We ran GGA-PBE on La3Sb5Ti in P63/mcm and found that its crystallographic density D_x is 7.07 g/cm^3, its energy above the lowest-energy combination of other phases is -28 meV atom⁻¹, its crystal binding energy relative to isolated atoms is 4.50 eV per atom and its density of states at the Fermi level is 0.31 per eV per atom.

When lutetium cobalt oxide perovskite in Pnma is calculated with GGA-PBE, the crystallographic density D_x is 9.17 g/cm^3, the energy above the lowest-energy combination of other phases is 38 meV atom⁻¹ and the crystal binding energy relative to isolated atoms is 5.96 eV per atom.

When Cl3STa in Pc is calculated with r2SCAN+rVV10, the crystallographic density D_x is 4.19 g/cm^3, the energy above the lowest-energy combination of other phases is 17 meV atom⁻¹ and the crystal binding energy relative to isolated atoms is 4.54 eV per atom.

We ran GGA-PBE on VB2 (vanadium diboride) in I41/amd and found that its crystallographic density D_x is 5.13 g/cm^3, its energy above the lowest-energy combination of other phases is 13 meV atom⁻¹, its crystal binding energy relative to isolated atoms is 6.69 eV per atom and its density of states at the Fermi level is 0.49 per eV per atom. As measured, VB2 (hexagonal, P6/mmm) has a density of 5.1 g/cm³ (theoretical density) and a cohesive energy of 6.43 eV per atom (atomization energy from thermochemical data at 298 K).

We ran r²SCAN on CsCl-type SmTl and found that its crystallographic density D_x is 10.40 g/cm^3, its energy above the lowest-energy combination of other phases is -13 meV atom⁻¹ and its density of states at the Fermi level is 0.61 per eV per atom.

When anti-Th3P4-type La4Sb3 is calculated with r²SCAN, the crystallographic density D_x is 6.65 g/cm^3, the energy above the lowest-energy combination of other phases is 8 meV atom⁻¹, the crystal binding energy relative to isolated atoms is 4.67 eV per atom and the density of states at the Fermi level is 1.18 per eV per atom.

When KRhZn4 in P4/mmm is calculated with r²SCAN, the crystallographic density D_x is 4.82 g/cm^3, the crystal binding energy relative to isolated atoms is 2.02 eV per atom and the density of states at the Fermi level is 0.37 per eV per atom.

We ran r2SCAN+rVV10 on K2UO4 (potassium monouranate) in I4/mmm and found that its crystallographic density D_x is 5.15 g/cm^3, its energy above the lowest-energy combination of other phases is -62 meV atom⁻¹ and its crystal binding energy relative to isolated atoms is 5.62 eV per atom.

We ran r²SCAN on KAuTe2 in P4/mbm and found that its crystallographic density D_x is 5.98 g/cm^3, its energy above the lowest-energy combination of other phases is -26 meV atom⁻¹ and its crystal binding energy relative to isolated atoms is 2.82 eV per atom.

We ran r2SCAN+U on AgF6FeRb2 in Fm-3m and found that its crystallographic density D_x is 4.58 g/cm^3 and its energy above the lowest-energy combination of other phases is -15 meV atom⁻¹.

When LiMn3O4 in Immm is calculated with r²SCAN, the crystallographic density D_x is 4.98 g/cm^3, the energy above the lowest-energy combination of other phases is 23 meV atom⁻¹, the crystal binding energy relative to isolated atoms is 4.86 eV per atom and the density of states at the Fermi level is 0.15 per eV per atom.

When quadruple perovskite Cu3Fe4LuO12 is calculated with r2SCAN+U, the crystallographic density D_x is 6.52 g/cm^3 and the energy above the lowest-energy combination of other phases is 55 meV atom⁻¹.

We ran GGA-PBE on LiPt in P213 and found that its crystallographic density D_x is 12.37 g/cm^3, its energy above the lowest-energy combination of other phases is 239 meV atom⁻¹, its crystal binding energy relative to isolated atoms is 3.95 eV per atom and its density of states at the Fermi level is 0.72 per eV per atom.

When PbICl in Pnma is calculated with rev-vdW-DF2, the crystallographic density D_x is 6.76 g/cm^3 and the energy above the lowest-energy combination of other phases is -2 meV atom⁻¹.

We ran r²SCAN on CeMgOsSi in P4/nmm and found that its crystallographic density D_x is 6.63 g/cm^3, its crystal binding energy relative to isolated atoms is 4.98 eV per atom and its density of states at the Fermi level is 0.85 per eV per atom.

We ran GGA-PBE on YScO3 in Pnma and found that its crystallographic density D_x is 4.84 g/cm^3, its energy above the lowest-energy combination of other phases is 33 meV atom⁻¹ and its crystal binding energy relative to isolated atoms is 7.07 eV per atom. Measurements on it find a density of 4.931 g/cm³ (perovskite, from unit-cell volume).

When BaK2OTe in Cmcm is calculated with r²SCAN, the crystallographic density D_x is 3.85 g/cm^3, the energy above the lowest-energy combination of other phases is 65 meV atom⁻¹ and the crystal binding energy relative to isolated atoms is 3.54 eV per atom.

When CuFeS2 (copper iron disulfide) in P1 is calculated with r²SCAN, the crystallographic density D_x is 4.21 g/cm^3 and the crystal binding energy relative to isolated atoms is 4.12 eV per atom. Experiment gives CuFeS2 (chalcopyrite, I-42d) a density of 4.283 g/cm³.

We ran r2SCAN+U on CeGdO6Sc2 in Pmc21 and found that its crystallographic density D_x is 6.25 g/cm^3 and its energy above the lowest-energy combination of other phases is 3 meV atom⁻¹.

We ran r²SCAN on As2GdKLi2 in P-3m1 and found that its crystallographic density D_x is 4.29 g/cm^3, its energy above the lowest-energy combination of other phases is 3 meV atom⁻¹ and its crystal binding energy relative to isolated atoms is 3.35 eV per atom.

We ran r2SCAN+U on Ba3TiTc2O9 in Amm2 and found that its crystallographic density D_x is 6.79 g/cm^3 and its energy above the lowest-energy combination of other phases is -1 meV atom⁻¹.

We ran r2SCAN+U on As2CoO6 in P-31m and found that its crystallographic density D_x is 5.66 g/cm^3 and its energy above the lowest-energy combination of other phases is -62 meV atom⁻¹.

We ran r2SCAN+rVV10 on CCl2Ta2 in P63/mmc and found that its crystallographic density D_x is 9.36 g/cm^3, its energy above the lowest-energy combination of other phases is 139 meV atom⁻¹, its crystal binding energy relative to isolated atoms is 6.47 eV per atom and its density of states at the Fermi level is 0.03 per eV per atom.

We ran r²SCAN on BaCoN in Pnma and found that its crystallographic density D_x is 5.60 g/cm^3, its energy above the lowest-energy combination of other phases is -55 meV atom⁻¹, its crystal binding energy relative to isolated atoms is 4.38 eV per atom and its density of states at the Fermi level is 0.28 per eV per atom.